First-principles data

formula  symmetry  case  functional  remark  result
Na2TaVS4  P-62m  -  r²SCANh  -  median energy of optical excitations 3.799 eV
YbFCl  P4/nmm  -  SCAN  4f levels left out  median energy of optical excitations 11.37 eV
orthorhombic caesium lead bromide  -  uniaxial [010] strain of -1.6%  r2SCAN  -  median energy of optical excitations 6.397 eV; strain energy per atom 0.648 meV per atom; uniaxial stress (tension positive) -0.305 GPa
barium zinc oxide  P4/nmm  -  HSE06+BSE  -  median energy of optical excitations 7.762 eV
RbNa5As2  P3m1  -  TASK  -  median energy of optical excitations 4.771 eV
lithium aluminum diselenide  Aem2  -  r2SCAN  -  median energy of optical excitations 6.631 eV; energy relative to the ordered I-42d structure 52.61 meV per atom
HfTiGe2O8  I-4  superlattice period 1 + 1  TASK  -  median energy of optical excitations 8.878 eV
SnSeTe  I212121  -  r2SCAN  -  median energy of optical excitations 4.157 eV
LiSr2NS  P4/mmm  -  rMGGAC  -  median energy of optical excitations 5.816 eV
Pb5CdS3Te3  P3m1  -  PBEsol  -  median energy of optical excitations 2.182 eV